PBEsol run on InPb (space group Pm-3m) finished: unit cell volume (Z = 1) = 55.68 Å³
PET-OMAD-S (machine-learned potential) run on Pb₅S₄Se (space group #71) finished: unit cell volume = 525.4 Å³, number of formula units Z = 2
r2SCAN+rVV10 run on Zr₃I₂Br₄ (space group #156) finished: volume of the conventional unit cell = 247.7 Å³, number of atoms in the cell = 9, volume per atom = 27.52 Å³
SevenNet-l3i5 (machine-learned potential) run on InBi (space group P4/nmm) finished: unit cell volume = 125.6 Å³, number of atoms in the cell = 4
PBEsol run on W3V (space group Cmcm) finished: unit cell volume (16 atoms) = 240.0 Å³, volume per atom = 15.00 Å³
r2SCAN+rVV10 run on Pb₃Hg (space group #123) finished: unit cell volume = 114.3 Å³, number of formula units Z = 1
PET-OMat-S (machine-learned potential) run on Ag₄NbTaSc₂ (space group #25) finished: cell volume V = 148.7 Å³, number of formula units Z = 1
mBEEF run on Zr2O (space group P-3m1) finished: unit cell volume = 47.96 Å³, number of atoms in the cell = 3
PBEsol run on FeCo8Ni3 (space group P-31m) finished: volume of the conventional unit cell = 125.6 Å³, number of formula units Z = 1, volume per atom = 10.47 Å³
r2SCAN+rVV10 run on Pb5Te2I6 (space group C2/m) finished: volume of the conventional unit cell = 1017 Å³, number of formula units Z = 2, volume per atom = 39.11 Å³
MACE-MPA-0+D3(BJ) (machine-learned potential) run on Sn₂GeSiO₈ (space group #2) finished: cell volume V = 124.9 Å³, number of formula units Z = 1, volume per atom = 10.41 Å³
r2SCAN+D3(BJ) run on PtSTe (space group #160) finished: volume of the unit cell (hexagonal axes, 9 atoms) = 194.9 Å³, volume per atom = 21.66 Å³